DFT results

## Zr4NiCu in Cmmm
r²SCAN results
unit cell volume: 226.7 Å³
number of formula units Z: 2

## Zn2SeTe in P3m1
AM05 results
cell volume V: 101.4 Å³
number of formula units Z: 1
volume per atom: 25.34 Å³

## Cu2Al3 in P6_3/mmc
r²SCAN results
unit cell volume: 155.2 Å³
number of atoms in the cell: 10

## Pb3O4 in P4_2/mbc
PET-OMAD-S (machine-learned potential) results
volume of the unit cell: 524.2 Å³
number of atoms in the cell: 28

## SrCa3MnO5 in R3m
r²SCAN+U results
unit cell volume (hexagonal axes, 30 atoms): 413.7 Å³

## TmCuW2O8 in P2/c
r²SCAN results
cell volume V (Z = 2): 286.3 Å³

## MgZn3O4 in Cm
SevenNet-0 (machine-learned potential) results
cell volume V: 395.9 Å³
number of formula units Z: 4

## L11 AgSbTe2
LDA results
unit cell volume (hexagonal axes): 315.1 Å³
number of formula units Z: 3

## Ba2SrCaS4 in Cmmm
GGA-PBEsol results
unit cell volume: 455.2 Å³
number of formula units Z: 2

## ZnBr3 in C2
GGA-PBEsol results
unit cell volume (Z = 4): 523.0 Å³

## Ca4HgCl8 in C2/m
r²SCAN+rVV10 results
unit cell volume (Z = 2): 758.9 Å³

## UTeBr in Pmmn
r²SCAN+rVV10 results
cell volume V: 226.1 Å³
number of formula units Z: 2

## Mg2CdZnO4 in C2/m
GGA-PBEsol results
conventional cell volume: 499.9 Å³
number of formula units Z: 6

## SrFeSi2O6 in C2/c
r²SCAN+U results
conventional cell volume (40 atoms): 473.6 Å³
volume per atom: 11.84 Å³

## RbKCdSn in Amm2
r²SCAN results
cell volume V (16 atoms): 639.2 Å³

## ordered CdSi0.5Ge0.5P2 in I-4
GGA-PBEsol results
volume of the unit cell: 344.9 Å³
number of atoms in the cell: 16

## Cu3TaS4 in P-43m
r²SCAN results
unit cell volume: 149.2 Å³
number of formula units Z: 1
volume per atom: 18.65 Å³

## SiOF6 in Cm
r²SCAN+rVV10 results
unit cell volume: 220.8 Å³
number of atoms in the cell: 16
volume per atom: 13.80 Å³

## SnGe3Si8 in Cm
PET-OMat-S (machine-learned potential) results
conventional cell volume (24 atoms): 534.8 Å³

## Mg2Si in P-62m
GGA-PBEsol results
cell volume: 173.8 Å³
number of formula units Z: 3
volume per atom: 19.31 Å³

## antifluorite Rb2O
GGA-PBEsol results
unit-cell volume: 299.6 Å³
number of atoms in the cell: 12
volume per atom: 24.97 Å³

## cubic SrHfO3 in Pm-3m
LDA results
unit-cell volume (Z = 1): 66.90 Å³
volume per atom: 13.38 Å³

## Pu2BiSb in P4/mmm
LDA results
unit cell volume (Z = 1): 117.0 Å³

## sulvanite Cu3NbS4 in P-43m
revPBE+D3 results
cell volume: 153.2 Å³
number of atoms in the cell: 8